DFT results

r²SCAN+rVV10 run on P6/mmm ZrB2(10-11) on P6322 Ni3N(0001) finished: work of separation = 4.56 J/m², shortest distance across = 2.07 Å, contact potential = -1.14 eV
r²SCAN+rVV10 run on hexagonal aluminum nitride (101̄0) deposited on rhombohedral boron subphosphide (0001) finished: work of separation = 4.14 J/m², shortest distance across = 1.53 Å, interface dipole = -1.44 eV
r²SCAN+rVV10 run on orthorhombic nickel monosilicide (011) deposited on wurtz-stannite Cu₂HgSiS₄(110) (remark: this method failed a lab check: work of separation) finished: work of separation = 1.34 J/m²
r²SCAN+rVV10 run on Fm-3m Co(100) on Fm-3m Co2MnGa(100) finished: work of separation = 4.50 J/m², shortest distance across = 2.32 Å, contact potential = 0.0264 eV
r²SCAN+rVV10 run on Pnma TiB(101) on Cmcm DyCl3(001) (remark: this method failed a lab check: work of separation) finished: work of separation = 0.850 J/m²
r²SCAN+rVV10 run on D03 LaMg₃(111) deposited on hexagonal boron nitride (0001) (remark: this method failed a lab check: work of separation) finished: work of separation = 0.433 J/m²
r²SCAN+rVV10 run on trigonal Ni₂In₃(011̄1) deposited on tetragonal molybdenum disilicide (001), lattice match 3 finished: work of separation = 2.52 J/m², shortest distance across = 2.34 Å, contact potential = -0.307 eV
r²SCAN+rVV10 run on P63/mmc Zr3Al3C5(0001) on C2/m Al2O3(100) (remark: this method failed a lab check: work of separation) finished: work of separation = 0.889 J/m²
r²SCAN+rVV10 run on tetragonal iron palladium (001) deposited on rock-salt magnesium oxide (100) (remark: this method failed a lab check: work of separation) finished: work of separation = 0.926 J/m²
r²SCAN+rVV10 run on orthorhombic LaOS(110) deposited on trigonal lanthanum oxide (011̄1) finished: work of separation = 0.91 J/m², shortest distance across = 2.31 Å, interface dipole = -0.23 eV
r²SCAN+rVV10 run on orthorhombic AlGaN₂(010) [wurtzite (10-10)] deposited on cubic lithium chloride (100) finished: work of separation = 0.691 J/m², shortest distance across = 1.98 Å, interface dipole = 0.544 eV
r²SCAN+rVV10 run on R-3m RbSmO2(10-14) on P-3m1 La2O3(0001) finished: work of separation = 0.903 J/m², shortest distance across = 2.40 Å, interface dipole = -1.62 eV
r²SCAN+rVV10 run on bcc tantalum(110) deposited on trigonal lithium hexafluorozirconate (101̄0) (remark: this method failed a lab check: work of separation) finished: work of separation = 0.40 J/m²
r²SCAN+rVV10 run on I4/mcm CuAl2(101) on Pnma TiSi(210) finished: work of separation = 2.50 J/m², shortest distance across = 2.35 Å, contact potential = 0.101 eV
r²SCAN+rVV10 run on anti-PbCl2-type cesium sulfide (001) deposited on cubic indium phosphide (100) finished: work of separation = 0.616 J/m², shortest distance across = 2.45 Å, interface dipole = -1.70 eV
r²SCAN+rVV10 run on Fm-3m Pd(111) on R-3c Al2O3(0001) (remark: this method failed a lab check: work of separation) finished: work of separation = 1.62 J/m²
r²SCAN+rVV10 run on cubic barium oxide (100) deposited on hexagonal copper scandium oxide (112̄0) finished: work of separation = 1.52 J/m², shortest distance across = 2.05 Å, interface dipole = -1.58 eV
r²SCAN+rVV10 run on hexagonal Zr₃Al₃C₅(0001) deposited on hexagonal zinc oxide (0001)A (remark: this method failed a lab check: work of separation) finished: work of separation = 2.81 J/m²
r²SCAN+rVV10 run on hexagonal titanium(0001) deposited on orthorhombic lead(II) oxide (100) (remark: this method failed a lab check: work of separation) finished: work of separation = 1.30 J/m²
r²SCAN+rVV10 run on cubic cadmium fluoride (111) deposited on orthorhombic indium vanadate (010) finished: work of separation = 1.35 J/m², shortest distance across = 2.04 Å, interface dipole = -1.88 eV
r²SCAN+rVV10 run on hexagonal aluminum nitride (101̄0) deposited on tetragonal Sr₄As₂O(001) finished: work of separation = 1.73 J/m², shortest distance across = 2.46 Å, interface dipole = 1.74 eV
r²SCAN+rVV10 run on tetragonal BST50(100) [perovskite (110)] deposited on ilmenite-type calcium stannate (101̄4) finished: work of separation = 1.63 J/m², shortest distance across = 1.97 Å, interface dipole = -0.50 eV
r²SCAN+rVV10 run on fcc silver(111) deposited on cubic K₂Pt(110), lattice match 2 (remark: this method failed a lab check: work of separation) finished: work of separation = 1.11 J/m²
r²SCAN+rVV10 run on Fm-3m NaCl(100) on P42/mmc PtS(101) finished: work of separation = 0.375 J/m², shortest distance across = 2.46 Å, interface dipole = -1.82 eV